DFT results

We ran PET-OMat-S (machine-learned potential) on GaNiO3 (space group R-3) (remark: not the ground state) and found that its unit-cell volume (hexagonal axes) is 297.5 Å³ and its number of formula units Z is 6.
We ran PBEsol on V4InSiC2 (space group No. 187) and found that its cell volume V is 95.95 Å³ and its number of atoms in the cell is 8.
When YVO4 (space group Cmcm) is calculated with r2SCAN, the volume of the conventional unit cell is 358.2 Å³, the number of atoms in the cell is 24 and the volume per atom is 14.92 Å³.
When SrCa3O4 (space group No. 65) is calculated with r2SCAN, the unit cell volume is 233.8 Å³ and the number of formula units Z is 2.
We ran Stillinger-Weber (force field) on Hg5S4Se (space group I-4m2) and found that its cell volume is 513.9 Å³, its number of formula units Z is 2 and its volume per atom is 25.70 Å³.
When Ga2Al3P2Sb3 (space group No. 160) is calculated with r2SCAN, the unit cell volume (hexagonal axes) is 763.6 Å³ and the number of formula units Z is 3.
We ran r2SCAN on Na2H3 (space group No. 167) and found that its volume of the unit cell (hexagonal axes, 30 atoms) is 405.2 Å³.
When Ba4PtCu3 (space group Pmm2) is calculated with r2SCAN, the cell volume (Z = 1) is 255.7 Å³ and the volume per atom is 31.96 Å³.
When gold is calculated with r2SCAN, the cell volume is 71.19 Å³, the number of atoms in the cell is 4 and the volume per atom is 17.80 Å³.
When Hf9Hg5C8 (space group No. 164) is calculated with r2SCAN, the volume of the unit cell is 701.4 Å³, the number of atoms in the cell is 44 and the volume per atom is 15.94 Å³.
When HfPt2Au (space group No. 123) is calculated with PBEsol, the cell volume V (Z = 1) is 66.10 Å³ and the volume per atom is 16.52 Å³.
We ran PBE on La4AlFe3O12 (space group No. 229) and found that its unit cell volume (40 atoms) is 459.3 Å³ and its volume per atom is 11.48 Å³.
We ran r2SCAN on LuRuGe (space group Pnma) and found that its cell volume is 213.6 Å³ and its number of formula units Z is 4.
When TiSi3C4 (space group No. 156) is calculated with GAM, the cell volume V is 87.49 Å³ and the number of formula units Z is 1.
When BOI (space group Pnma) is calculated with rev-vdW-DF2, the volume of the conventional unit cell is 279.7 Å³ and the number of formula units Z is 4.
We ran PBEsol on Hg2GeSiAs4 (space group No. 39) and found that its conventional cell volume is 794.1 Å³ and its number of formula units Z is 4.
When HfZrTi2N4 (space group P2/m) is calculated with PET-MAD-S 1.6 (machine-learned potential), the volume of the unit cell is 85.84 Å³ and the number of formula units Z is 1.
We ran HSE06 on lanthanum metaphosphate (space group No. 20) and found that its conventional cell volume is 734.8 Å³ and its number of atoms in the cell is 52.
When TaNb3CN (space group No. 8) is calculated with PET-OMat-S (machine-learned potential), the volume of the conventional unit cell is 169.6 Å³ and the number of atoms in the cell is 12.
When ordered Ge0.25Si0.75C (space group No. 25) is calculated with LDA, the cell volume V is 86.57 Å³, the number of atoms in the cell is 8 and the volume per atom is 10.82 Å³.
We ran LDA on GeBi4Te7 (space group No. 164) and found that its volume of the conventional unit cell is 381.5 Å³, its number of atoms in the cell is 12 and its volume per atom is 31.79 Å³.
We ran r2SCAN on Pb4PtSe2Te3 (space group No. 107) and found that its cell volume V is 596.5 Å³ and its number of formula units Z is 2.
When FePt3Mg2 (space group No. 123) is calculated with SOGGA, the unit cell volume (Z = 1) is 88.11 Å³.
When Ni2ScSbO6 (space group No. 146) is calculated with r2SCAN+U, the cell volume V (hexagonal axes) is 326.1 Å³ and the number of formula units Z is 3.
We ran r2SCAN on La16Ni8O33 (space group No. 82) and found that its unit cell volume is 1514 Å³, its number of formula units Z is 2 and its volume per atom is 13.28 Å³.
We ran r2SCAN on TaIr8As23 (space group Pm) and found that its cell volume V (Z = 1) is 624.0 Å³.
When NiCu2Al (space group No. 216) is calculated with PBEsol, the volume of the unit cell (16 atoms) is 185.3 Å³ and the volume per atom is 11.58 Å³.
When MgPd2Si (space group No. 225) is calculated with r2SCAN, the cell volume V (16 atoms) is 229.6 Å³.
We ran HSE06 on NaLi2PS4 (space group P-42m) and found that its unit cell volume is 245.0 Å³, its number of formula units Z is 1 and its volume per atom is 30.63 Å³.
We ran r2SCAN on cubic perovskite cesium magnesium chloride (space group No. 221) and found that its unit cell volume (5 atoms) is 130.2 Å³ and its volume per atom is 26.03 Å³.
When La2BiO2 (space group No. 69) is calculated with PET-OMat-S (machine-learned potential), the conventional cell volume is 477.2 Å³ and the number of formula units Z is 4.
We ran HSE06 on Ta2Ir5RuGe4 (space group No. 139) and found that its cell volume V is 347.3 Å³ and its number of formula units Z is 2.